Calculated properties

* Be₄SiN₄ (P-43m): DFT-PBE cell volume V (9 atoms) 66.42 Å³
* Ga₃AlN₄ (Cm): DFT-r2SCAN cell volume V (16 atoms) 178.6 Å³
* rock-salt thorium(IV) carbide (Fm-3m): MS2 cell volume V 149.7 Å³, number of formula units Z 4
* Mg₄Si₃GeN₈ (P1): DFT-r2SCAN cell volume V (16 atoms) 173.7 Å³
* Fe₅Ir₃ (R-3m): r²SCAN+rVV10 cell volume V (hexagonal axes, Z = 3) 314.2 Å³
* zinc metagermanate ilmenite: DFT-PBE cell volume V (hexagonal axes, 30 atoms) 310.4 Å³
* K₂MgTe₂ (Cmc2₁): r²SCAN+rVV10 cell volume V 733.2 Å³, number of atoms in the cell 20, volume per atom 36.66 Å³
* Ca₂PF (Pmmn): rVV10 cell volume V (Z = 2) 170.4 Å³, volume per atom 21.30 Å³
* V₂Pd₅Cu (Cmmm): DFT-r2SCAN cell volume V (16 atoms) 226.6 Å³
* Cs₂AlP₃O₁₀ (P2₁/c): DFT-r2SCAN cell volume V 1048 Å³, number of atoms in the cell 64, volume per atom 16.38 Å³
* ZrTa₃Ge₂ (I4mm): DFT-PBEsol cell volume V (12 atoms) 210.0 Å³
* SrAlSnH (P3m1): DFT-r2SCAN cell volume V (Z = 1) 89.72 Å³
* Cd₂HgZn₂S₅ (Cm): SevenNet-0 (machine-learned potential) cell volume V (20 atoms) 476.9 Å³, volume per atom 23.85 Å³
* AgScTe2 (Fd-3m): DFT-r2SCAN cell volume V (64 atoms) 1721 Å³, volume per atom 26.89 Å³
* TaC₂O₄ (C2/m): r²SCAN+rVV10 cell volume V (Z = 4) 412.7 Å³
* Ti₈C₅ (R-3m): DFT-PBE cell volume V (hexagonal axes) 484.6 Å³, number of atoms in the cell 39
* TaW₄Mo₄ (I4/mmm): DFT-PBEsol cell volume V 282.6 Å³, number of formula units Z 2, volume per atom 15.70 Å³
* MnCoSn (P6₃/mmc): SevenNet-0 (machine-learned potential) cell volume V (6 atoms) 88.37 Å³
* Zr3CSb (Cmcm): DFT-r2SCAN cell volume V 376.0 Å³, number of formula units Z 4, volume per atom 18.80 Å³
* Sr₃AlIn₂ (P4/mmm): DFT-PBEsol cell volume V 186.7 Å³, number of formula units Z 1
* Tl₂GeF₇ (P1): DFT-r2SCAN cell volume V (20 atoms) 347.2 Å³
* Hg₅Te₄Se (R3m): r²SCAN+rVV10 cell volume V (hexagonal axes) 1007 Å³, number of formula units Z 3
* Ba₂P (Fd-3m): r²SCAN+SOC cell volume V (Z = 16) 2399 Å³
* AgPd₂Zn (Fm-3m): rMS-RPBEl cell volume V 240.8 Å³, number of formula units Z 4